Simulation summary

nickel indium oxide (Ni₄InO₈) (R3̄m, rhombohedral), double counting: following, bands: r2scan, kelvin: 600
functional: r²SCAN+DMFT at 600 K
remark: with mostly assumed scattering
DMFT power factor in the paramagnetic state at 600 K: 5.3 μW/(cm K²)
electronic thermal conductivity κe in the paramagnetic state at 600 K from DMFT: 2.6 W/m-K